Calculated properties

DFT-r2SCAN gives Sr2FeOsO6 (P-1) a cell volume V (20 atoms) of 253.2 Å³.
PBE+D3(BJ) gives tungsten molybdenum sulfide (W₂MoS₆) (Cm, monoclinic) a cell volume V of 311.5 Å³, a number of formula units Z of 2 and a volume per atom of 17.31 Å³.
PET-OMat-S (machine-learned potential) predicts that Hf3Ag (Pm-3m) has a cell volume V of 83.64 Å³ and a number of formula units Z of 1.
PET-MAD-S 1.6 (machine-learned potential) predicts that Na₂LiWO₃F₃ (R3, rhombohedral) has a cell volume V (hexagonal axes, 30 atoms) of 368.4 Å³ and a volume per atom of 12.28 Å³.
DFT-r2SCAN predicts that La4AlGe3 (Pmm2) has a cell volume V of 221.0 Å³, a number of formula units Z of 1 and a volume per atom of 27.63 Å³.
DFT-r2SCAN gives Mn₂Fe(CN)₆ (P3̄1m, trigonal) a cell volume V (Z = 1) of 199.3 Å³.
DFT-r2SCAN predicts that ScSbSe (P4/nmm, tetragonal) has a cell volume V of 146.2 Å³, a number of formula units Z of 2 and a volume per atom of 24.36 Å³.
r2SCAN+rVV10 predicts that RbGe4Nb16Te16 (P4/m) has a cell volume V of 1060 Å³ and a number of atoms in the cell of 37.
r2SCAN+U predicts that MgNi4O8 (R-3m) has a cell volume V (hexagonal axes, 39 atoms) of 404.8 Å³.
DFT-r2SCAN gives the Mg-Mn-Pt-Al compound MgMnPt₄Al₂ (R3̄m, rhombohedral) a cell volume V (hexagonal axes, 24 atoms) of 353.8 Å³.
DFT-r2SCAN predicts that the Sc-In compound Sc₃In₅ (Cmmm, orthorhombic) has a cell volume V (16 atoms) of 360.0 Å³.
DFT-PBEsol predicts that InAl₂PSb₂ (Cm, monoclinic) has a cell volume V (12 atoms) of 334.1 Å³.